DFT results

According to DFT-HSE06, SrCaTiO4 (I4mm) has a calculated E_g^dir of 3.72 eV and a bandgap calculated with spin–orbit coupling (SOC) of 3.48 eV. According to HSE06+D3, a sheet of In4S2Se3Te (Pm) (1 layer) has a cleavage energy of 0.21 J m⁻². According to DFT-r2SCAN, In9Zr2 (P-3m1) has an avg. Bader charge (Zr) of 1.16 e and an avg. Bader charge (In) of -0.26 e. According to r2SCAN+rVV10 with HSE06 band edges, cubic ZnSe(100) with a cubic NaCl(100) overlayer has a valence band offset (NaCl relative to ZnSe) of -3.04 eV and a conduction band offset (NaCl relative to ZnSe) of 1.31 eV.